Simulation summary

[r2SCAN+rVV10] triclinic copper(II) hexafluoroarsenate (No. 2): ratio of bulk to shear moduli (K/G) = 1.70, longitudinal sound velocity = 3.50 km/s, transverse sound velocity = 2.01 km/s, average sound speed v_avg = 2.23 km/s, TD = 292 K, minimum lattice thermal conductivity = 0.81 W/(m·K)
[r2SCAN+rVV10] triclinic C24H30O18P6Tb2 (No. 2): ratio of bulk to shear moduli (K/G) = 2.04, longitudinal sound velocity = 3.69 km/s, transverse sound velocity = 2.01 km/s, average sound speed v_avg = 2.25 km/s, TD = 308 K, minimum lattice thermal conductivity = 0.91 W/(m·K)
[r²SCAN] Ba4Hf3TiO12 (Amm2): ratio of bulk to shear moduli (K/G) = 1.54, longitudinal sound velocity = 6.18 km/s, transverse sound velocity = 3.65 km/s, average sound speed v_avg = 4.04 km/s, TD = 496 K, minimum lattice thermal conductivity = 1.3 W/(m·K)
[r²SCAN] monoclinic Mg2Sn3O8 (No. 12): ratio of bulk to shear moduli (K/G) = 2.32, longitudinal sound velocity = 6.07 km/s, transverse sound velocity = 3.18 km/s, average sound speed v_avg = 3.55 km/s, TD = 457 K, minimum lattice thermal conductivity = 1.3 W/(m·K)
[r²SCAN] RbSbTeO6 (P312): ratio of bulk to shear moduli (K/G) = 2.05, longitudinal sound velocity = 4.48 km/s, transverse sound velocity = 2.43 km/s, average sound speed v_avg = 2.72 km/s, TD = 315 K, minimum lattice thermal conductivity = 0.79 W/(m·K)
[r²SCAN] monoclinic CaIn6Ga2 (No. 12) (remark: metallic, and in good metals electrons carry most of the heat): ratio of bulk to shear moduli (K/G) = 4.01, longitudinal sound velocity = 2.97 km/s, transverse sound velocity = 1.29 km/s, average sound speed v_avg = 1.45 km/s, TD = 148 K, minimum lattice thermal conductivity = 0.36 W/(m·K)
[r²SCAN] tetragonal CaLa2Ga2 (No. 127) (remark: metallic, and in good metals electrons carry most of the heat): ratio of bulk to shear moduli (K/G) = 1.98, longitudinal sound velocity = 3.90 km/s, transverse sound velocity = 2.14 km/s, average sound speed v_avg = 2.39 km/s, TD = 229 K, minimum lattice thermal conductivity = 0.47 W/(m·K)
[r²SCAN] 8H-SiC (P63mc): ratio of bulk to shear moduli (K/G) = 1.12, longitudinal sound velocity = 12.4 km/s, transverse sound velocity = 7.94 km/s, average sound speed v_avg = 8.72 km/s, TD = 1192 K, minimum lattice thermal conductivity = 3.3 W/(m·K) [measured: SiC (3C, F-43m): Debye temperature = 1200 K; SiC (phase not stated): longitudinal speed of sound = 13.06 km/s, transverse speed of sound = 7485 m/s, or 7.485 km/s (ceramic)]
[r²SCAN] monoclinic Ba2Sr8Mg (No. 12) (remark: metallic, and in good metals electrons carry most of the heat): ratio of bulk to shear moduli (K/G) = 1.81, longitudinal sound velocity = 2.73 km/s, transverse sound velocity = 1.54 km/s, average sound speed v_avg = 1.71 km/s, TD = 135 K, minimum lattice thermal conductivity = 0.23 W/(m·K)
[r²SCAN] orthorhombic YMnSe3 (No. 62) (remark: metallic, and in good metals electrons carry most of the heat): ratio of bulk to shear moduli (K/G) = 2.51, longitudinal sound velocity = 4.36 km/s, transverse sound velocity = 2.22 km/s, average sound speed v_avg = 2.49 km/s, TD = 267 K, minimum lattice thermal conductivity = 0.63 W/(m·K)
[r²SCAN] La3FeIn (Pm-3m) (remark: metallic, and in good metals electrons carry most of the heat): ratio of bulk to shear moduli (K/G) = 2.09, longitudinal sound velocity = 3.49 km/s, transverse sound velocity = 1.89 km/s, average sound speed v_avg = 2.11 km/s, TD = 204 K, minimum lattice thermal conductivity = 0.43 W/(m·K)
[r²SCAN] rhombohedral Sc8Ge3SeS4 (No. 166) (remark: metallic, and in good metals electrons carry most of the heat): ratio of bulk to shear moduli (K/G) = 1.47, longitudinal sound velocity = 6.35 km/s, transverse sound velocity = 3.80 km/s, average sound speed v_avg = 4.20 km/s, TD = 466 K, minimum lattice thermal conductivity = 1.1 W/(m·K)
[r²SCAN] tetragonal LaMg2Ge2 (No. 139) (remark: metallic, and in good metals electrons carry most of the heat): ratio of bulk to shear moduli (K/G) = 1.64, longitudinal sound velocity = 4.86 km/s, transverse sound velocity = 2.82 km/s, average sound speed v_avg = 3.13 km/s, TD = 330 K, minimum lattice thermal conductivity = 0.73 W/(m·K)
[r2SCAN+rVV10] RbGeBr3 (Pna21): ratio of bulk to shear moduli (K/G) = 2.09, longitudinal sound velocity = 2.39 km/s, transverse sound velocity = 1.29 km/s, average sound speed v_avg = 1.44 km/s, TD = 133 K, minimum lattice thermal conductivity = 0.26 W/(m·K)
[r2SCAN+rVV10] orthorhombic C2H2ClN3 (No. 29): ratio of bulk to shear moduli (K/G) = 1.79, longitudinal sound velocity = 3.96 km/s, transverse sound velocity = 2.24 km/s, average sound speed v_avg = 2.49 km/s, TD = 327 K, minimum lattice thermal conductivity = 0.91 W/(m·K)
[r²SCAN] tetragonal Cu2ZnTiS4 (No. 121): ratio of bulk to shear moduli (K/G) = 3.54, longitudinal sound velocity = 5.34 km/s, transverse sound velocity = 2.42 km/s, average sound speed v_avg = 2.73 km/s, TD = 305 K, minimum lattice thermal conductivity = 0.80 W/(m·K)